First-principles data

## NaAgCuAuS2 (I-4m2)
DFT (r2SCAN) results
unit-cell volume (48 atoms): 943.7 Å³